First-principles data

| crystal | symmetry | method | calculated direct gap Eg^dir [eV] |
|---|---|---|---|
| ordered MgTe0.75S0.25 | Pmm2, no. 25 | HSE06 hybrid DFT | 2.73 |